Compound, Symmetry, Case, Method, Theoretical band gap E_g [eV]
MgAl10O16, "R3m, rhombohedral", +0.8% uniaxial strain along [1-100], GW (G0W0 from r2SCAN), 7.55
SrAgAl2Si, "Imm2, orthorhombic", -, r2SCAN+SOC, 0.00
CaMg6In2, "P4/mmm, tetragonal", -, r2SCAN, 0.00
W2TiMoTe8, "P3m1, trigonal", -, r2SCAN, 0.00